Calculated properties

TiIn3 (space group Imm2) | SevenNet-0 (machine-learned potential) | conventional cell volume 179.0 Å³ | number of formula units Z 2 | volume per atom 22.37 Å³
intermetallic PdAuSn8 (space group C222) | MACE-MPA-0 (machine-learned potential) | conventional cell volume 507.9 Å³ | number of formula units Z 2
potassium barium rhenium oxide KBa2ReO6 (space group Fm-3m) | SCAN | cell volume (40 atoms) 641.4 Å³
NbNi4Al5 (space group P4/mmm) | BEEF-vdW | unit cell volume 130.7 Å³ | number of formula units Z 1
aluminum oxide Al3O5 (space group P-1) | r2SCAN | unit cell volume (64 atoms) 617.0 Å³
lanthanum yttrium sulfide La4YS7 (space group Cm) | r2SCAN+rVV10 | cell volume V 619.0 Å³ | number of atoms in the cell 24
Rh4Pt5 (space group I4/mmm) | r2SCAN | cell volume (18 atoms) 264.4 Å³ | volume per atom 14.69 Å³
sodium tetrachlorobismuthate (NaBiCl4) (space group P-1) | r2SCAN+rVV10 | unit cell volume 306.2 Å³ | number of atoms in the cell 12 | volume per atom 25.52 Å³
WPSe5 (space group C2/c) | HSE06 | volume of the unit cell (28 atoms) 703.8 Å³
Na2LiAgAu2C6 (space group C2) | PBEsol | conventional cell volume 464.1 Å³ | number of formula units Z 2
lanthanum copper silicide LaCu2Si2 (space group I4/mmm) | r2SCAN | cell volume (Z = 2) 170.1 Å³
ZrScIr3In2 (space group Pm) | MACE-MPA-0 (machine-learned potential) | conventional cell volume (14 atoms) 265.5 Å³
KLa7Pt2Rh2Te6 (space group P-3m1) | r2SCAN+D4 | cell volume 555.1 Å³ | number of atoms in the cell 18
AlGa2P2As (space group I-4m2) | PBEsol | unit cell volume (12 atoms) 252.7 Å³
β-TaON (space group P21/c) | r2SCAN | unit cell volume 128.0 Å³ | number of atoms in the cell 12
scandium vanadium oxide Sc3VO (space group P4/mmm) | r2SCAN | unit cell volume 87.85 Å³ | number of atoms in the cell 5 | volume per atom 17.57 Å³
Lu2GeTe (space group R-3m) | r2SCAN | unit cell volume (hexagonal axes, Z = 3) 310.9 Å³
AgInSeTe (space group Cc) | PET-MAD-S 1.6 (machine-learned potential) | unit cell volume 493.7 Å³ | number of atoms in the cell 16
magnesium iridium fluoride MgIrF6 (space group P312) | r2SCAN | cell volume (Z = 1) 94.56 Å³
KCu2Cl4F (space group P-1) | r2SCAN+rVV10 | unit-cell volume (16 atoms) 355.0 Å³ | volume per atom 22.19 Å³
intermetallic Nb4Mo3Ir (space group Pmmm) | r2SCAN | cell volume (8 atoms) 132.4 Å³ | volume per atom 16.55 Å³
barium tantalum niobium oxide Ba5Ta2Nb2O15 (space group P3m1) | r2SCAN | unit-cell volume (24 atoms) 345.8 Å³
scandium gallium nitride ScGaN2 (space group P3m1) | PET-MAD-S 1.6 (machine-learned potential) | cell volume 51.49 Å³ | number of atoms in the cell 4
intermetallic VRh3 (space group P6_3/mmc) | MACE-MPA-0 (machine-learned potential) | unit cell volume 110.2 Å³ | number of formula units Z 2